crystal & space group & functional & result \\
\hline
Ti6In2P & P-62m & r²SCAN & conventional cell volume 158.3 Å³; number of formula units Z 1 \\
CaPt2Ga2 & I4/mmm & r²SCAN & conventional cell volume (Z = 2) 183.8 Å³ \\
Re6Co16Si7 & Fm-3m & r²SCAN & conventional cell volume 1322 Å³; number of atoms in the cell 116 \\
Pd3Cd & Pm-3m & mBEEF & conventional cell volume (4 atoms) 63.23 Å³ \\
Ti4CrN5 & R-3m & MACE-MPA-0 (machine-learned potential) & conventional cell volume (hexagonal axes) 280.2 Å³; number of atoms in the cell 30 \\
HfWV2C4 & C2/m & PET-OMat-S (machine-learned potential) & conventional cell volume (16 atoms) 163.9 Å³; volume per atom 10.24 Å³ \\
SrPb7Ti12O32 & Cm & HSE06+D3 & conventional cell volume 1381 Å³; number of formula units Z 2; volume per atom 13.28 Å³ \\
CaRh2Al10 & Cmcm & r²SCAN & conventional cell volume (52 atoms) 841.4 Å³ \\
SrLa6OsBr12 & R-3 & r2SCAN+rVV10 & conventional cell volume (hexagonal axes, Z = 3) 2210 Å³ \\
ordered Mg0.25Zn0.75S & P-43m & PET-OMAD-S (machine-learned potential) & conventional cell volume 160.2 Å³; number of atoms in the cell 8 \\
ZrBeSi & P63/mmc & r²SCAN & conventional cell volume 87.06 Å³; number of formula units Z 2; volume per atom 14.51 Å³ \\
CrMnFeGa & I-4m2 & r²SCAN & conventional cell volume (Z = 2) 106.3 Å³; volume per atom 13.29 Å³ \\
KPbBr3 (potassium lead tribromide) & Amm2 & PBEsol & conventional cell volume (Z = 4) 748.5 Å³ \\
ordered Mg0.5Zn0.5Se & P-4m2 & PBEsol & conventional cell volume 96.96 Å³; number of atoms in the cell 4 \\
Rb4TeSSe4 & Cm & MS0 & conventional cell volume (20 atoms) 719.2 Å³ \\
SrNiCuSi & P-6m2 & r²SCAN & conventional cell volume 151.0 Å³; number of atoms in the cell 8 \\
bcc elemental potassium & - & AM05 & conventional cell volume 127.5 Å³; number of atoms in the cell 2; volume per atom 63.76 Å³ \\
Ru5ZnSi4 & P4/mmm & r²SCAN & conventional cell volume (Z = 1) 125.6 Å³ \\
RbHg2ScTe4 & I222 & HSE06 & conventional cell volume (Z = 2) 654.2 Å³ \\
ScI3 (scandium(III) iodide) & P63/m & PBEsol & conventional cell volume (8 atoms) 324.4 Å³ \\
Ru3IrCo3 & P3m1 & PET-OMat-S (machine-learned potential) & conventional cell volume (14 atoms) 179.4 Å³; volume per atom 12.81 Å³ \\
Y2IrO5 & C2/m & r²SCAN & conventional cell volume (Z = 8) 850.6 Å³ \\
La3MoS6 & P2/m & r2SCAN+rVV10 & conventional cell volume 472.6 Å³; number of formula units Z 2 \\
layered hexagonal MgMoN2 & - & AM05 & conventional cell volume (Z = 2) 77.32 Å³; volume per atom 9.665 Å³ \\
Sn2Se3 & Pnma & r2SCAN+rVV10 & conventional cell volume 558.4 Å³; number of formula units Z 4; volume per atom 27.92 Å³ \\
CoNiAu2Sn8 & I4/mmm & BLYP & conventional cell volume (24 atoms) 605.4 Å³ \\
Mg4Ir7As6 & Im-3m & r²SCAN & conventional cell volume (34 atoms) 534.5 Å³ \\
wurtzite magnesium telluride & - & r2SCAN+rVV10 & conventional cell volume (4 atoms) 133.6 Å³; volume per atom 33.39 Å³ \\
La2Rh4PtBi3 & P-4m2 & HISS & conventional cell volume (Z = 1) 216.8 Å³ \\
PdCoIn2 & Fm-3m & PBEsol & conventional cell volume (16 atoms) 256.0 Å³; volume per atom 16.00 Å³ \\
L12 NbRh3 & - & PBE & conventional cell volume (4 atoms) 58.92 Å³ \\
Cu2CdHfTe4 & P-42m & HSEsol & conventional cell volume 243.2 Å³; number of formula units Z 1 \\